At the r2SCAN+rVV10 level, monoclinic Cs3FeS5 (space group No. 15) shows a net magnetic moment of 0.00 μB per formula unit.

According to r2SCAN, trigonal TiVAs2 (space group No. 164) has a net magnetic moment of 0.00 μB per formula unit.